Task: estimate the DFT-r2SCAN result for Y2ScGe2 (Immm).
Answer: field gradient Vzz (Ge) 10.1 ×10²¹ V/m², field gradient's asymmetry (Ge) 0.91, quadrupole coupling size (Ge) 48.0 MHz and highest NQR line (Ge) 7.43 MHz

Task: estimate the DFT-r2SCAN result for Y2Mg3Ru2 (C2/m).
Answer: unscreened plasma energy of free electrons 3.01 eV, least unscreened plasma energy over polarisations 2.71 eV, lowest plasmon 11.59 eV, plasmonic quality −ε1/ε2 at 633 nm 0.15, sunlight absorbed by an opaque piece 40 % and daylight through a 10 nm film 24 %

Task: estimate the HSE06+D3 result for an isolated sheet of BiInTe3 (P2_1/m) (2 layers).
Answer: cleavage energy 0.1 J/m2

Q: What does MACE-MPA-0 (machine-learned potential) give for Pb2Hg2ZnS5 (I-4m2) (on the lattice of Cd2Hg2ZnS5)?
A: The lowest optical phonon at the zone centre (negative if imaginary) is -61.39 cm⁻¹.

Task: estimate the r2SCAN+rVV10 result for Sr3PtBi3 (C2/m).
Answer: states at the Fermi level per eV per atom of its element (Sr 4d) 0.29, states at the Fermi level per eV per atom of its element (Pt 5d) 0.24, states at the Fermi level per eV per atom of its element (Bi 6s) 0.034 and states at the Fermi level per eV per atom of its element (Bi 6p) 0.49

Task: estimate the DFT-r2SCAN result for RaCu2O2 (I4_1/amd).
Answer: formation energy -1.4 eV/atom

Q: What does EV93 give for Ba2PbBr3I3 (P3)?
A: The mean electron effective mass is 1.23 m_e.

Task: estimate the DFT-r2SCAN result for ScAlO3 perovskite (Pnma).
Answer: mean linear thermal expansion (1000 K) 9.7 ppm/K and mean linear thermal expansion (1300 K) 9.9 ppm/K

Task: estimate the r2SCANh result for MgV2O6 (C2/m) (-2.4% biaxial strain in the (010) plane).
Answer: calculated band gap 4.0 eV

Q: What does DFT-r2SCAN give for Ti10In3Sb3 (P-62m)?
A: The mean Bader charge (Ti) is 1.00 e, the mean Bader charge (In) is -1.55 e and the mean Bader charge (Sb) is -1.77 e.

Q: What does DFT-r2SCAN give for C_i (q = 0) in Mo3Ni2N (P4_132) (24-atom cell, from the pure elements)?
A: The formation energy is 1.9 eV.

Q: What does DFT-HSE06 give for Zn_Mo in 2H-MoS2 (P6_3/mmc) (remark: further charges may be stable)?
A: The transition level above valence band (0/-1) is 0.28 eV, the transition level below conduction band (0/-1) is 1.18 eV, the transition level above valence band (-1/-2) is 1.15 eV and the transition level below conduction band (-1/-2) is 0.30 eV.

Task: estimate the rVV10 result for SbN2F5 (Immm) (remark: doubtful).
Answer: hole mass (harmonic mean over directions) 5.143 m_e

Q: What does DFT-HSE06 give for Ruddlesden–Popper Sr3Ti2O7 (I4/mmm)?
A: The calculated least direct gap is 3.74 eV.

Task: estimate the DFT-r2SCAN result for Na2LuF6 (P1).
Answer: electron density of states mass 18 m_e, effective density of conduction states at 300 K 1.9e+21 per cm³, distance to the next conduction band of its spin 0.03 eV, hole density of states mass 26 m_e, effective density of valence states at 300 K 3.4e+21 per cm³ and distance to the next valence band of its spin 0.00 eV

Q: What does DFT-r2SCAN give for Ca2Ag2Zn (C2/m)?
A: The density of states within about 0.4 eV of the Fermi level is 0.496 states/eV per atom.

Q: What does optPBE-vdW give for Ba2InTe4 (P2_1/m) (+3% biaxial strain in the (001) plane)?
A: The density of states within about 0.4 eV of the Fermi level is 0.132 states/eV per atom.

Task: estimate the DFT-r2SCAN result for Ni14CuAl (Amm2).
Answer: plasma frequency 5.03 eV, rms Fermi velocity 3.14 ×10⁵ m/s, resistivity times mean free path 8.17 ×10⁻¹⁶ Ω m², lowest plasma frequency 4.63 eV, highest plasma frequency 5.35 eV and resistivity times mean free path along best axis 6.63 ×10⁻¹⁶ Ω m²

Task: estimate the DFT-r2SCAN result for La31Pb (Pm-3m).
Answer: volume 36 Å³/atom

Q: What does r2SCAN+rVV10 give for CsNaPH (P3m1)?
A: The rms displacement along one axis at 298 K (Cs) is 0.162 Å, the rms displacement along one axis at 298 K (Na) is 0.166 Å, the rms displacement along one axis at 298 K (P) is 0.147 Å and the rms displacement along one axis at 298 K (H) is 0.244 Å.

Q: What does DFT (LDA) give for TiAs2O6ClF (P3) (remark: doubtful: it relaxed to a cell whose proportions differ from the given one's by over 8%)?
A: The formation energy is -1.9 eV/atom.

Task: estimate the r2SCAN+rVV10 result for Mg2PoS (I-42d).
Answer: calculated band gap 2.2 eV

Q: What does r2SCAN with HSE06 band edges give for Cl_O in cubic HfW2O8 (site 4a at 0.48 0.48 0.48) (remark: further charges may be stable)?
A: The zero phonon line (hole capture at charge 0) is 3.87 eV, the relaxation energy (hole capture at charge 0) is 0.83 eV, the mean phonon energy (hole capture at charge 0) is 97 meV, the lower bound on the Huang Rhys factor (hole capture at charge 0) is 8.5, the classical barrier to nonradiative capture (hole capture at charge 0) is 2.79 eV and the emission peak if radiative (hole capture at charge 0) is 3.04 eV.

Task: estimate the r2SCAN with HSE06 band edges result for v_Hf in cubic Hf3N4.
Answer: zero phonon line (electron capture at charge +2) 1.29 eV, relaxation energy (electron capture at charge +2) 0.49 eV, mean phonon energy (electron capture at charge +2) 86 meV, lower bound on the Huang Rhys factor (electron capture at charge +2) 5.7, classical barrier to nonradiative capture (electron capture at charge +2) 0.33 eV and emission peak if radiative (electron capture at charge +2) 0.80 eV